Simulation summary

film of PbI₂(0001) [4H polytype] on RbLaSe₂(0001) | r2SCAN+rVV10 | work of separation 0.173 J/m2 | shortest film–substrate distance 3.81 Å | interfacial dipole energy 1.13 eV
ordered Cs₁.₅K₀.₅ScInO₄ (No. 12) | r2SCAN | mixing enthalpy with respect to P2/m K₂ScInO₄ and P2/m Cs₂ScInO₄ 15.72 meV per atom
HgIn₂Te₄ (No. 121) | PBE+D3 | elastic stiffness c33 39.2 GPa | elastic stiffness c44 19.1 GPa | elastic stiffness c66 25.1 GPa; vs observed: C33 = 44.7 GPa (defect stannite, single crystal, 77 K, ultrasonic), C44 = 21.4 GPa (defect stannite, single crystal, 77 K, ultrasonic), C66 = 24.1 GPa (defect stannite, single crystal, ultrasonic pulse superposition)
LiPb₂InO₆ (No. 146) | r2SCAN | energy above the convex hull 10 meV per atom | energy of cohesion 4.03 eV per atom | mass density 8.19 g/cm³ | formation energy per atom including spin-orbit coupling -1.311 eV per atom
β-TeO₃ | r2SCANh | magnetic moment 0.00 μ_B/atom
Ba₇Al₄Sn₉ (No. 42) | HSE06 | calculated E_g 0.00 eV
BaSrMgP₂ (No. 36), free holes | HSE06 + SOC | thermoelectric power at 600 K and a carrier density of 1e+18 cm⁻³ 621 μV/K | thermoelectric power at 600 K and a carrier density of 1e+19 cm⁻³ 425 μV/K | thermoelectric power at 600 K and a carrier density of 1e+20 cm⁻³ 242 μV/K | thermoelectric power at 600 K and a carrier density of 1e+21 cm⁻³ 94 μV/K
2H-SnS2 (P-3m1), Al on Sn's site | DD-RSH-CAM (remark: further charges may be stable) | (-/+) transition level above the valence band 0.87 eV | (-/+) transition level below the conduction band 1.82 eV
BiGaTeO₆ (No. 149), europium substitutional on bismuth | r2SCAN with HSE06 band edges (remark: further charges may be stable; Its formation energy is below zero at every Fermi level, so either the crystal takes up this defect in bulk, or a competing phase that would limit it isn't listed) | emission FWHM at room temperature for hole capture in charge state -1 0.44 eV
NiV2Te2O10 (P-1) | r2SCAN+U | elastic stiffness C11 141 GPa | elastic stiffness C12 35.0 GPa | elastic stiffness C13 21.1 GPa | elastic stiffness C22 205 GPa | elastic stiffness C23 31.3 GPa | elastic stiffness C33 117 GPa
TaV₂Mo (No. 123) | r2SCAN | cell volume per atom 15.0 Å³/atom
MgMnVS₄ (No. 44) | r2SCAN | calculated energy gap E_g in the insulating spin channel 1.78 eV